Computed values

* 3R-CuFeO2: r²SCAN+U me* (∥ ab) 1.6 m_0, electron effective mass along [001] 2.4 m_0